## AlTi2Te4 [C2/m]
r2SCAN results
unit cell volume: 356.6 Å³
number of atoms in the cell: 14
volume per atom: 25.47 Å³

## MoWO6 [P4mm]
PBE results
unit cell volume: 115.5 Å³
number of atoms in the cell: 8

## Cd3PCl3 [P-3m1]
r2SCAN+rVV10 results
unit cell volume (Z = 2): 358.4 Å³

## ZnBiCl [Cmcm]
rVV10 results
unit cell volume (12 atoms): 352.7 Å³
volume per atom: 29.39 Å³